DFT results

Mn3V2O8 (Cmce); r²SCAN+U; energy above hull: 0.0 meV/atom; density: 4.24 g/cm³
RaFeAtO6 (P312, #149); r²SCAN+U; energy above hull: 40 meV/atom; density: 6.52 g/cm³; formation energy with spin-orbit coupling: -1.302 eV/atom